Formula, Symmetry, Case, Functional, Remark, Result
In3Pd2Y3, #189, (0001)-plane biaxial strain: -1.6%, HSE, -, density of states N(E) averaged over approximately EF ± 0.2 eV 0.491 states/eV per atom; ⟨σ∥⟩ (tension positive) -2.248 GPa
Pt4NbHf, #12, -, r²SCAN, -, "5d orbital population per Hf atom (occupied states) 2.9; hafnium 5d band centre (filled states only, Fermi level at zero) -3.09 eV; 4d orbital population per Nb atom (occupied states) 4.0; niobium 4d band centre (filled states only, Fermi level at zero) -3.20 eV; 5d orbital population per Pt atom (occupied states) 8.9; platinum 5d band centre (filled states only, Fermi level at zero) -3.31 eV"
RuTi3Se6, #148, -, r²SCAN, -, elastic tensor component C11 123 GPa; elastic tensor component C13 52.0 GPa; elastic tensor component C33 132 GPa; elastic tensor component C44 69.1 GPa
MoSc2, #129, -, r²SCAN, the magnetic order is undecided, net spin moment 0.21 μB/atom
costibite CoSbS, -, -, r²SCAN + SOC, "The undoped crystal's own electrons and holes change the coefficient by 10 μV/K or more up to 10²⁰ per cm³ at 300 K, up to 10²⁰ at 600 K and up to 10²⁰ at 900 K, and the second set's often at heavier doping and lower temperature too. Those values, of which some even have their sign reversed, hang on the overlap, and on giving electrons and holes the same relaxation time. r2SCAN can close a real gap. HSE06 gives these bands a gap of 0.58 eV", Seebeck coefficient along c at zero doping and T = 300 K -5 μV/K; Seebeck coefficient along c at zero doping and T = 600 K -11 μV/K; Seebeck coefficient along c at zero doping and T = 900 K -19 μV/K
W2FeB2, Immm, -, r²SCAN, -, net spin moment 0.00 μB/atom
Pm-3m LaZn(110) on C2/m Nb6C5(11-1), -, -, r²SCAN+rVV10, -, work of separation 3.23 J/m²; minimum atom–atom distance between film and substrate 2.03 Å; contact potential difference Φ(film) − Φ(substrate) -1.25 eV
YPd2Bi, Fm-3m, holes, r²SCAN + SOC, "The undoped crystal's own electrons and holes change the coefficient by 10 μV/K or more up to 10²¹ per cm³ at 300 K, up to 10²¹ at 600 K and up to 10²¹ at 900 K, and the second set's often at heavier doping and lower temperature too. Those values hang on the overlap, and on giving electrons and holes the same relaxation time. HSE06 gives these bands no gap", maximum PF/τ at 300 K 3.6 ×10¹⁰ W/(m K² s); maximum PF/τ at 600 K 6.9 ×10¹⁰ W/(m K² s); maximum PF/τ at 900 K 6.4 ×10¹⁰ W/(m K² s)
ErNaCl4, #13, at T = 300 K, r²SCAN+rVV10, -, 50% quantile of the κL-weighted phonon frequency distribution for a 100 nm grain size 31 cm-1; 90% quantile of the κL-weighted phonon frequency distribution for a 100 nm grain size 113 cm-1
IrNi3Y4, #25, -, r²SCAN, -, B0 88 GPa
P-62m Pd2Si(10-10) on Fm-3m TaC(100), -, -, r²SCAN+rVV10, -, minimum atom–atom distance between film and substrate 2.00 Å; contact potential difference Φ(film) − Φ(substrate) 1.06 eV
GaAlN2, I-42d, interstitial N, r²SCAN with HSE06 band edges, further charges may be stable, N_unpaired (q = +3) 0.00; N_unpaired (q = +2) 1; N_unpaired (q = +1) 2; N_unpaired (q = 0) 1; N_unpaired (q = -1) 0.00